Simulation summary

| crystal | symmetry | theory | density of states within about 0.4 eV of the Fermi level [states/eV per atom] |
|---|---|---|---|
| Ru5CoAl6 | Cmmm | DFT (PBEsol) | 0.740 |
| CdSnBiSb | Cm | GAM | 0.414 |